First-principles data

Formula, Symmetry, Method, Remark, Mixing energy relative to CsF and KF in the Fm-3m structure [meV per atom]
CsKF2, P4/mmm, DFT (PBE), doubtful: the cell and its end members may not have kept one structure, 48.90